DFT results

At the DFT (r2SCAN) level, Ag₄SiP₈ (space group I4₁/a, #88) shows a ⟨q_Bader⟩(Ag) of 0.22 e, a ⟨q_Bader⟩(Si) of 2.07 e and a ⟨q_Bader⟩(P) of -0.37 e.

At the DFT (r2SCAN) level, Ag₂MnGeS₄ (space group I-42m, #121) shows an in-plane (ab) electron effective mass of 0.32 m_e and a conduction-band effective mass along c of 0.39 m_e.

At the DD-RSH-CAM level, Mg₂Sn₃O₈ (space group C2/m, #12) shows a theoretical band gap of 5.92 eV.

According to DFT (r2SCAN), MgB2O(OH)6 (space group P42/n) has an EFG tensor eigenvalue Vzz for Mg of 0.77 ×10²¹ V/m², an asymmetry parameter of the electric field gradient at Mg of 0.74, a Mg quadrupolar coupling constant CQ (absolute value) of 3.70 MHz, a max. NQR freq. (Mg) of 1.02 MHz, an EFG tensor eigenvalue Vzz for B of 0.36 ×10²¹ V/m² and an asymmetry parameter of the electric field gradient at B of 0.90.

According to DFT (r2SCAN), NbFeSi2 (space group Pbam) has a largest site-resolved magnetic moment of 1.41 μB, a μ0M of 0.00 T, an absolute value of the spin polarization at EF of 0.00 % and an energetic preference for ferromagnetism over the lowest-lying alternative ordering of -13 meV per magnetic atom.

According to DFT (r2SCAN), Pt₄Ge (space group P4/mmm, #123) (remark: the magnetic order is undecided) has a magnetic moment of 0.06 Bohr magnetons per atom.

At the HSE06+SOC level, ordered In₀.₈₇₅Al₀.₁₂₅Sb (space group F-43m, #216) shows a S (undoped, 300 K) of -502 uV/K, a S (undoped, 600 K) of -241 uV/K and a S (undoped, 900 K) of -161 uV/K.

At the DFT (r2SCAN) level, Ti₅Ru₆As (space group Immm, #71) shows an ε″ (interband, 3 eV) of 30 and an ε″ (interband, 5 eV) of 16.

At the hybrid DFT (HSE06) level, ordered Ta₀.₂₅Nb₀.₇₅Au₂ (space group Immm, #71) shows an electronic density of states near the Fermi level (within about 0.4 eV) of 0.240 states/eV per atom.

At the DFT (r2SCAN) level, Sr₂Mg₅In₅ (space group Pmmm, #47) shows an incompressibility of 38 GPa.

According to SCAN, MgYPt₂Si₂ (space group P-3m1, #164) has an E_f of -1.16 eV atom⁻¹.

At the r2SCAN shifted to the HSE06 gap level, SrMgSn(PO₄)₂ (space group P-1, #2) shows a n(0) of 1.72, a clamped-ion dielectric permittivity ε(∞) of 2.95, a real refractive index (589 nm) of 1.75, an optical birefringence (λ → ∞) of 0.038, a birefringence at 589 nm of 0.046 and an Abbe number of 32.

At the r2SCAN+rVV10 level, CsK₂Te₂ (space group P2₁/m, #11) shows a Te-5s N(EF) per eV per Te atom of 0.009 and a Te-5p N(EF) per eV per Te atom of 0.11.

According to DFT (r2SCAN), KTlSbF5 (space group Cmcm) has an incompressibility of 20 GPa.

According to r2SCAN+rVV10, eta-carbide-type Zr₄Pd₂O has a calculated density of 8.15 g/cm3, a decomposition energy ΔEd (compound minus competing phases) of 2 meV atom⁻¹, a cohesive energy of 6.36 eV atom⁻¹ and a DOS(EF) of 0.89 per eV per atom.

According to DFT (r2SCAN), Li₄PbO₄ (space group Cmcm, #63) has a m*_DOS (electrons) of 0.52 m_e, an effective conduction band density of states (300 K) of 9.4e+18 cm⁻³, a ΔE to next CB of 1.12 eV, a mh* of 4.2 m_e, a density of states effective mass of holes of 5.2 m_e and a 300 K effective density of valence-band states NV of 3e+20 cm⁻³.